DFT results

PtSiSb (No. 61), mobile holes (h⁺)
functional: HSE06+SOC
Seebeck coefficient at 300 K (doping 1e+18 per cm³): 487 μV/K
Seebeck coefficient at 300 K (doping 1e+19 per cm³): 296 μV/K
Seebeck coefficient at 300 K (doping 1e+20 per cm³): 144 μV/K
Seebeck coefficient at 300 K (doping 1e+21 per cm³): 43 μV/K

monoclinic lithium stannate (No. 15)
functional: r2SCAN meta-GGA
electron density of states mass: 0.45 m_e
effective density of conduction states at 300 K: 7.7e+18 per cm³
distance to the next conduction band: 0.95 eV
hole mass: 3.0 m_e
hole density of states mass: 12 m_e
effective density of valence states at 300 K: 1.1e+21 per cm³

NiIrP (P4/nmm)
functional: r2SCAN meta-GGA
net magnetic moment: 0.0 μB per atom

Mg2Ag8Sb (C2/m)
functional: r2SCAN meta-GGA
shear modulus: 24.3 GPa
Young's modulus: 66.7 GPa
Poisson ratio: 0.37
density: 8.56 g/cm³
hydrostatic bulk modulus: 84.7 GPa
universal anisotropy index: 2.8

orthorhombic MgB7(001) on a hexagonal InN(10-10) substrate
functional: r²SCAN+rVV10
work of separation: 3.65 J/m²
shortest distance across: 1.47 Å
interface dipole: 0.0958 eV

Ag2LaGeSi (No. 107)
functional: r2SCAN meta-GGA
elastic constant (C11): 158 GPa
elastic constant (C12): 50.9 GPa
elastic constant (C13): 66.6 GPa
elastic constant (C33): 147 GPa
elastic constant (C44): 66.7 GPa
elastic constant (C66): 46.1 GPa

C10H10CdI2N10 (P-1)
functional: r²SCAN+rVV10
formation energy: -0.1 eV per atom

film of largely disordered LuNb on a-Al2O3, interfacial oxygen 4.5 nm⁻²
functional: r2SCAN meta-GGA
remark: a learned potential made the glass
work function of the parted electrode: 3.240 eV

Sn5RhBa (No. 123)
functional: r2SCAN meta-GGA
interband ε2 (3 eV): 14
interband ε2 (5 eV): 5.2

Pb5SnS5Te (P3m1), -3% biaxial strain in the (11-20) plane
functional: r²SCAN+rVV10
lowest optical phonon at the zone centre (negative if imaginary): 22.39 cm⁻¹

Zr3CBi (Cmcm)
functional: r2SCAN meta-GGA
unscreened plasma energy of free electrons: 3.16 eV
least unscreened plasma energy over polarisations: 2.54 eV
lowest plasmon: 17.60 eV
sunlight absorbed by an opaque piece: 49 %
daylight through a 10 nm film: 33 %
width of hyperbolic range: 0.00 eV

BaInSi (P63/mmc)
functional: r2SCAN meta-GGA
mean Bader basin volume (Ba): 29.7 Å³
mean Bader basin volume (In): 30.3 Å³
mean Bader basin volume (Si): 31.9 Å³